Simulation summary

compound  theory  specific interface energy γi [J m-2]
YIn/CdTe (001) interface  DFT-r2SCAN  -0.59
VZn3/AlGaAs2 (110) interface  DFT-r2SCAN  0.98
TiPt8/Ga2AsP (110) interface  DFT-r2SCAN  0.04
Ir2Si/Si (100) interface, with interfacial Te  DFT-r2SCAN  0.11
ScGa2/CdZnTe2 (001) interface  DFT-r2SCAN  0.09
YGa/InAlAs2 (001) interface  DFT-r2SCAN  -1.10
YSi/CdSe (10-10) interface  DFT-r2SCAN  -1.75
Mg5Ga2/AlN (000-1) interface  DFT-r2SCAN  1.42